Within DFT (PBEsol), SnSi4 [I-4m2] is found to have an atomic volume of 23 Å³ per atom.

tetragonal BeSiSb2 [I-42d] (at 300 K) was studied in r2SCAN+rVV10, where its lattice thermal conductivity along the a axis within a single 100 nm grain equals 20 W/mK, its phonon thermal conductivity in the b direction inside one 100 nm grain equals 20 W/mK and its intragranular κ_lat along the c axis (grain size 100 nm) equals 18 W/mK.

Within PBEsol+DMFT at 600 K with a fixed double counting, paramagnetic, hexagonal intermetallic CoPt3 [P-6m2] (double counting: fixed, bands: pbesol, kelvin: 600) is found to have a computed paramagnetic-phase band gap from dynamical mean-field theory of 0.0 eV, a m*/m_band (DMFT) of 3.04, a DMFT-calculated electronic heat capacity coefficient per f.u. of 86.1 mJ/(mol K²), a largest long-lived local moment along one axis in paramagnetic DMFT of 1.67 Bohr magnetons and a largest DMFT instantaneous local moment m_inst along the spin quantisation axis of 1.96 Bohr magnetons.

tetragonal cesium rubidium bromide CsRbBr2 [P4/mmm] was studied in r2SCAN+rVV10, where its electric field gradient (EFG) Vzz at cesium nuclei equals -1.70 ×10²¹ V/m², its electric field gradient asymmetry η at the cesium nucleus equals 0.00, its modulus of the cesium nuclear quadrupole coupling e²Qq/h equals 0.141 MHz, its frequency of the uppermost Cs NQR line equals 0.030 MHz, its electric field gradient (EFG) Vzz at rubidium nuclei equals 0.68 ×10²¹ V/m² and its electric field gradient asymmetry η at the rubidium nucleus equals 0.00.

rhombohedral intermetallic Fe5Al2 [R-3m] was studied in DFT (PBEsol), where its current-weighted electron mean free path at 300 K equals 13 nm and its current spin polarization (majority spin positive) equals 88 %.

Within r2SCAN meta-GGA, rhombohedral Ti5C3As2 [R-3m] is found to have an average Bader volume per Ti atom of 8.7 Å3, an average Bader volume per C atom of 13.4 Å3 and an average Bader volume per As atom of 21.0 Å3.

Within r2SCAN meta-GGA, monoclinic Hf2VNi2Pd2As4 [Pm] is found to have an orbital-resolved DOS at EF for Hf 5d (eV⁻¹ per Hf atom) of 0.24, an orbital-resolved DOS at EF for V 3d (eV⁻¹ per V atom) of 0.75, an orbital-resolved DOS at EF for Ni 3d (eV⁻¹ per Ni atom) of 0.32, an orbital-resolved DOS at EF for Pd 4d (eV⁻¹ per Pd atom) of 0.15, an orbital-resolved DOS at EF for As 4s (eV⁻¹ per As atom) of 0.010 and an orbital-resolved DOS at EF for As 4p (eV⁻¹ per As atom) of 0.14.

monoclinic intermetallic Sc2Mg3Al3 [Pm] was studied in r2SCAN meta-GGA, where its real part of the dielectric function at 633 nm equals -4.6 and its Im(ε) at 633 nm equals 22.

Within r2SCAN+rVV10 with HSE06 band edges, I-42d CuGaSe2(110) on Pnma YF3(010) is found to have a VBO (film relative to the substrate) of 5.68 eV and a CBO (film relative to the substrate) of -3.27 eV.

orthorhombic intermetallic La2CuAu [Amm2] was studied in r2SCAN meta-GGA, where its elastic constant C44 equals 3.5 GPa, its elastic constant C55 equals 24.8 GPa and its elastic constant C66 equals 24.4 GPa.

CaMn(PO4)2 [P-3] was studied in r2SCAN+U shifted to the HSE06 gap, where its refractive index extrapolated to infinite wavelength equals 1.98, its optical permittivity ε_opt equals 3.90, its n(589 nm) equals 2.07, its double refraction at long wavelengths equals 0.062, its optical anisotropy Δn (589 nm) equals 0.075 and its reciprocal dispersive power equals 12.

the β-Cu2P2O7 (001) surface (terminated by a half-occupied layer of Cu over 2 O, from the bulk band edges) was studied in r2SCAN meta-GGA, where its surface ionization potential (IP) equals 7.0 eV.